Calculations on Zr2NiSn in P2_1/m with r2SCAN yield a mean Bader basin volume (Zr) of 16.1 Å³, a mean Bader basin volume (Ni) of 20.2 Å³ and a mean Bader basin volume (Sn) of 27.8 Å³. Calculations on Zr6RhSb2 in P-62m with r2SCAN yield an elastic constant (C11) of 213 GPa, an elastic constant (C12) of 89.3 GPa, an elastic constant (C13) of 79.9 GPa, an elastic constant (C33) of 191 GPa and an elastic constant (C44) of 77.7 GPa. Calculations on In3AlN3Sb in P3m1 with PBEsol yield a volume of 17.7 Å³/atom. Calculations on SiGe4C in P3m1 (at 4.5 GPa) with LDA yield a volume of 17.1 Å³/atom.